Calculated properties

Crystal & Space group & Functional & Result \\
\hline
TiTa & P4/mmm & r2SCAN & electrons per atom (filled shells, Ti 3d) 2.9; band centre from the Fermi level (filled shells, Ti 3d) -1.13 eV; electrons per atom (filled shells, Ta 5d) 4.2; band centre from the Fermi level (filled shells, Ta 5d) -1.63 eV \\
ScMgPt$_2$Al$_2$ & P-3m1 & r2SCAN & electrons per atom (filled shells, Sc 3d) 1.8; band centre from the Fermi level (filled shells, Sc 3d) -2.35 eV; electrons per atom (filled shells, Pt 5d) 9.1; band centre from the Fermi level (filled shells, Pt 5d) -3.87 eV; electrons per atom (filled shells, Al 3p) 2.5; band centre from the Fermi level (filled shells, Al 3p) -3.43 eV \\